Calculated properties

HSE06 run on SrIr2Si2 (I4/mmm) finished: elastic constant C33 = 143.2 GPa, elastic constant C44 = 98.71 GPa, Poisson's ratio (Hill average) = 0.180, longitudinal speed of sound in a polycrystal = 5.066 km/s, transverse speed of sound in a polycrystal = 3.164 km/s, elastic Debye temperature = 398.7 K
r2SCAN+rVV10 run on melt-quenched amorphous 41.6HfO2·19.5La2O3·28.6SiO2·10.4Al2O3 (remark: a learned potential made the glass) finished: electronic dielectric constant = 3.60, static dielectric constant = 15.0
r2SCAN run on Ce2Ni7P4 (Pmn21) finished: mean interband ε2 from 800 to 2500 nm = 36
r2SCAN+rVV10 run on La6P3SeS2 (C2/m), (001) facet, terminated by half a plane of P over La and S finished: work function = 2.93 eV
r2SCAN run on KCoVS3 (P21/m) finished: spin polarisation of current = 36 %
DD-r2SCANH with spin-orbit coupling run on trigonal selenium (P3121) finished: calculated band gap = 1.52 eV; vs experiment: band gap 1.74 eV
PBEsol run on SiC7 (Cm) finished: volume = 6.8 Å³/atom
r2SCAN+D4 run on YSbS3 (P21/m) finished: formation energy = -1.32 eV/atom
r2SCAN+rVV10 run on CsCeS2 (R-3m) finished: bulk modulus = 42 GPa
r2SCAN+rVV10 run on Na3La2SmS6 (C2/m) (remark: 4f levels left out) finished: energy above hull = 2 meV/atom, density = 3.89 g/cm³
DD-RSH-CAM run on calcium zinc oxysulfide (CaZnOS) (P63mc), La_{Ca} finished: transition level above valence band (+1/-1) = 4.81 eV, transition level below conduction band (+1/-1) = 0.16 eV
r2SCAN run on YCo2Zn3 (Imma) finished: net magnetic moment = 0.41 μB/atom
HSE06 run on Mg4ZrN4 (P-1), Co_{Zr} finished: transition level above valence band (+1/0) = 0.61 eV, transition level below conduction band (+1/0) = 1.80 eV, transition level above valence band (0/-1) = 1.10 eV, transition level below conduction band (0/-1) = 1.31 eV, transition level above valence band (-1/-2) = 2.25 eV, transition level below conduction band (-1/-2) = 0.16 eV
r2SCAN run on TlCuSn2S4 (Cmcm) finished: plasma frequency = 1.20 eV, rms Fermi velocity = 4.41 ×10⁵ m/s, resistivity times mean free path = 158 ×10⁻¹⁶ Ω m², lowest plasma frequency = 0.54 eV, highest plasma frequency = 1.45 eV, resistivity times mean free path along best axis = 114 ×10⁻¹⁶ Ω m²
HSE06+D3(BJ) run on carbon (C) (I4/mmm) finished: density of states within about 0.2 eV of the Fermi level = 0.266 states/eV per atom, mean Fermi velocity = 13.38 10⁵ m/s
r2SCAN+rVV10 with HSE06 band edges run on GeNb2Te4 (P21/c), Se_{Te}, Wyckoff position 4e (0.37, 0.74, 0.12), at the chemical potential limit most favorable to the defect finished: formation energy with Fermi level at valence band top (charge 0) = 0.09 eV
r2SCAN+rVV10 run on CaMgSe2 (Cmcm) finished: mean Bader basin volume (Ca) = 13.4 Å³, mean Bader basin volume (Mg) = 6.8 Å³, mean Bader basin volume (Se) = 40.2 Å³
r2SCAN run on Pt6Bi2As (C2/m) finished: colour CIELAB (L*) = 81, colour CIELAB (a*) = -1, colour CIELAB (b*) = 1, colour CIELAB (C*) = 2
r2SCAN run on Ba3CoC4 (C2/m) finished: mean field temperature = 301 K, Curie Weiss temperature = 120 K, magnon bandwidth = 289 meV
r2SCAN with spin–orbit coupling run on aluminum vanadate (AlVO4) (P63mc), conduction-band electrons finished: Seebeck coefficient at 900 K (doping 1e+18 per cm³) = -828 μV/K, Seebeck coefficient at 900 K (doping 1e+19 per cm³) = -629 μV/K, Seebeck coefficient at 900 K (doping 1e+20 per cm³) = -431 μV/K, Seebeck coefficient at 900 K (doping 1e+21 per cm³) = -233 μV/K
r2SCAN+rVV10 run on AuGeF6 (P-1) finished: field gradient Vzz (Ge) = -10.3 ×10²¹ V/m², field gradient's asymmetry (Ge) = 0.04, quadrupole coupling size (Ge) = 48.7 MHz, highest NQR line (Ge) = 8.11 MHz
SG4 run on SnWS3Se (C2/m) (remark: doubtful: it includes the strain energy of another functional's geometry) finished: formation energy = -0.29 eV/atom
r2SCAN+rVV10 run on Ba2AlGeP (P21/m), at 300 kelvin finished: frequency below which heat is carried (50%) = 36 cm-1, frequency below which heat is carried (90%) = 103 cm-1
r2SCAN run on Hf2NbIn (P4/mmm) finished: absorption of a small sphere in water (400 to 700 nm) = 11 μm²/μm³, absorption of a small sphere in water (700 to 1350 nm) = 6.1 μm²/μm³